Simulation summary

HSE06+TS (on r2SCAN+rVV10's structures) gives tetradymite-type Sb2Te2Se in R-3m (scheme: MBD-FI, parts: layers) an exfoliation energy from HSE06 with the Tkatchenko–Scheffler correction of 16.5 meV Å⁻².